DFT results

DFT (r2SCAN) gives Bi1 S2 V1 in P6_3/mmc a cell volume of 167.3 Å³ and a number of atoms in the cell of 8.
r²SCAN+U predicts that Cr1 Mn3 O8 in P2/m has a cell volume of 119.5 Å³ and a number of formula units Z of 1.
DFT (r2SCAN) gives Ca2 Ir1 Sn2 in C2/m a cell volume of 508.6 Å³, a number of formula units Z of 4 and a volume per atom of 25.43 Å³.
SevenNet-l3i5 (machine-learned potential) gives KAg2PO4 in I-42m a cell volume of 241.7 Å³ and a number of formula units Z of 2.
hybrid DFT (HSE06) gives orthorhombic B19 TiNi a cell volume of 53.50 Å³, a number of formula units Z of 2 and a volume per atom of 13.38 Å³.
rVV10 gives Ba2 Ir1 Ni1 in R3m a cell volume (hexagonal axes, 12 atoms) of 408.4 Å³ and a volume per atom of 34.03 Å³.
hybrid DFT (HSE06) predicts that Hf3 Pt1 in Pm-3n has a cell volume of 154.4 Å³ and a number of atoms in the cell of 8.
DFT (PBEsol) gives CaBAsO5 in P3121 a cell volume of 277.1 Å³ and a number of atoms in the cell of 24.
PET-OMat-S (machine-learned potential) gives Cu2 Gd1 in Imma a cell volume (12 atoms) of 219.4 Å³ and a volume per atom of 18.28 Å³.
MACE-MPA-0 (machine-learned potential) gives Bi1 Mn1 Pt1 in P4_2/mmc a cell volume (6 atoms) of 132.7 Å³ and a volume per atom of 22.12 Å³.
DFT (PBEsol) predicts that Fe5Co2Ni5 in C2/m has a cell volume of 258.1 Å³, a number of formula units Z of 2 and a volume per atom of 10.76 Å³.
PET-OMat-S (machine-learned potential) gives Br1 Mn2 P1 in P3m1 (remark: not the ground state; doubtful: it relaxed to a cell whose proportions differ from the given one's by over 8%) a cell volume of 96.66 Å³ and a number of formula units Z of 1.
r²SCAN+rVV10 predicts that α-ThC2 in C2/c has a cell volume (12 atoms) of 186.1 Å³.
SevenNet-0 (machine-learned potential) gives Ge1 Mo1 Si1 in Cmcm a cell volume (Z = 4) of 174.9 Å³.
AM05 gives Al1 Li1 O2 in I-42d a cell volume (16 atoms) of 163.6 Å³ and a volume per atom of 10.23 Å³.
DFT (r2SCAN) gives In2 La2 Li1 Mg2 Pt1 in P1 a cell volume of 191.3 Å³, a number of formula units Z of 1 and a volume per atom of 23.92 Å³.